Computed values

DFT (r2SCAN) run on Zr2PdZn (I4/mmm) finished: Fermi-level DOS projected onto Zr 4d orbitals (per eV per Zr atom) = 1.51, Fermi-level DOS projected onto Pd 4d orbitals (per eV per Pd atom) = 0.34, Fermi-level DOS projected onto Zn 3d orbitals (per eV per Zn atom) = 0.022
DFT (r2SCAN) run on langasite-type Sr3Ga3TaSi2O14, T/K = 600 finished: κ_L,a = 1.1 W m-1 K-1, lattice contribution to the b-axis thermal conductivity = 1.1 W m-1 K-1, κ_L,c = 1.5 W m-1 K-1